Computed values

[DFT-r2SCAN] Sr16Cu8O23 (space group P-1), (1-10) surface, outermost layer Sr8O8, subsurface Cu8O7: out-of-plane displacement of outer strontium atoms (positive away from the slab centre) = 0.00 Å, out-of-plane displacement of outer oxygen atoms (positive away from the slab centre) = -0.02 Å
[r²SCAN+U] NbMoO4 (space group Cmmm), (010) surface, outermost layer O, subsurface NbMoO2: out-of-plane displacement of outer oxygen atoms (positive away from the slab centre) = -0.04 Å
[DFT-r2SCAN] Mn2Au5 (space group C2/m), (100) surface, outermost layer Au, subsurface Au and Mn: out-of-plane displacement of outer gold atoms (positive away from the slab centre) = -0.25 Å
[DFT-r2SCAN] NiPt5 (space group P4/mmm), (103) surface, outermost layer NiPt5, subsurface NiPt5: out-of-plane displacement of outer nickel atoms (positive away from the slab centre) = -0.01 Å
[r²SCAN+U] CrSb(PO4)2 (space group P21/m), (010) surface, outermost layer 2 O, subsurface CrSbP2O4: out-of-plane displacement of outer oxygen atoms (positive away from the slab centre) = 0.00 Å
[DFT-r2SCAN] CrB4 (space group Immm), (110) surface, ending in 2 B over Cr: out-of-plane displacement of outer boron atoms (positive away from the slab centre) = -0.11 Å
[DFT-r2SCAN] Sr2W2N5 (space group C2/m), (010) surface, outermost layer Sr2W2N5, subsurface Sr2W2N5: out-of-plane displacement of outer strontium atoms (positive away from the slab centre) = 0.00 Å, out-of-plane displacement of outer tungsten atoms (positive away from the slab centre) = -0.19 Å
[DFT-r2SCAN] La2MoO6 (space group I41/acd), (116) surface, outermost layer O, subsurface 2 O: out-of-plane displacement of outer oxygen atoms (positive away from the slab centre) = -0.27 Å
[DFT-r2SCAN] Y4Mg2C (space group Cmmm), (110) surface, ending in half a plane of Y over Mg: out-of-plane displacement of outer yttrium atoms (positive away from the slab centre) = -0.22 Å
[DFT-r2SCAN] BaPt4Ge12 (space group Im-3), (100) surface, ending in half a plane of Pt over 4 Ge: out-of-plane displacement of outer platinum atoms (positive away from the slab centre) = -1.05 Å
[DFT-r2SCAN] Ca4TiN4 (space group P-1), (101) surface, outermost layer Ca, subsurface CaN: out-of-plane displacement of outer calcium atoms (positive away from the slab centre) = -0.05 Å
[DFT-r2SCAN] Sc3RuSi3 (space group Pnma), (101) surface, outermost layer Si, subsurface Sc, Sc and Si: out-of-plane displacement of outer silicon atoms (positive away from the slab centre) = 0.02 Å
[DFT-r2SCAN] CsCl-type YMg, (110) surface, outermost layer YMg, subsurface YMg: out-of-plane displacement of outer yttrium atoms (positive away from the slab centre) = -0.15 Å, out-of-plane displacement of outer magnesium atoms (positive away from the slab centre) = 0.03 Å
[DFT-r2SCAN] double perovskite Sr2SmSbO6, (010) surface, outermost layer O, subsurface O and SrO: out-of-plane displacement of outer oxygen atoms (positive away from the slab centre) = -0.39 Å
[DFT-r2SCAN] La3Nb2N6 (space group I4/mmm), (101) surface, outermost layer NbN, subsurface N: out-of-plane displacement of outer niobium atoms (positive away from the slab centre) = -0.14 Å, out-of-plane displacement of outer nitrogen atoms (positive away from the slab centre) = 0.09 Å
[DFT-r2SCAN] double perovskite Sr2CaReO6, (010) surface, outermost layer O, subsurface O and Sr: out-of-plane displacement of outer oxygen atoms (positive away from the slab centre) = -0.32 Å
[r²SCAN+U] WMo2O6 (space group P42/mnm), (110) surface, ending in O over 2 O: out-of-plane displacement of outer oxygen atoms (positive away from the slab centre) = -0.13 Å
[DFT-r2SCAN] ordered BeTe0.6Se0.4 (space group I-4m2), (100) surface, outermost layer Be5Te3Se2, subsurface Be5Te3Se2: out-of-plane displacement of outer selenium atoms (positive away from the slab centre) = -0.09 Å, out-of-plane displacement of outer tellurium atoms (positive away from the slab centre) = 0.26 Å
[r²SCAN+rVV10] C9H4MnN2O4 (space group P21/c), (001) surface, outermost layer H (out of CH2), subsurface N (out of NH), C, H (out of NH), C, N, CH (out of CH2) and C: out-of-plane displacement of outer hydrogen atoms (positive away from the slab centre) = 0.20 Å
[DFT-r2SCAN] Heusler LuPd2In (space group Fm-3m), (111) surface, ending in half a plane of In over Pd: out-of-plane displacement of outer indium atoms (positive away from the slab centre) = -0.14 Å
[DFT-r2SCAN] ordered ZnSe0.75S0.25 (space group R3m), (11-20) surface, outermost layer Zn4Se3S, subsurface Zn4Se3S: out-of-plane displacement of outer sulfur atoms (positive away from the slab centre) = -0.11 Å, out-of-plane displacement of outer selenium atoms (positive away from the slab centre) = 0.23 Å
[DFT-r2SCAN] NiRhAs (space group P4/nmm), (111) surface, outermost layer As, subsurface Rh: out-of-plane displacement of outer arsenic atoms (positive away from the slab centre) = -0.07 Å
[DFT-r2SCAN] Hf2Te (space group C2/m), (100) surface, outermost layer Hf2Te, subsurface Te: out-of-plane displacement of outer tellurium atoms (positive away from the slab centre) = 0.07 Å
[DFT-r2SCAN] Ca4SbAsO (space group I4mm), (110) surface, outermost layer half a layer of Ca, subsurface Ca2SbAsO: out-of-plane displacement of outer calcium atoms (positive away from the slab centre) = -0.28 Å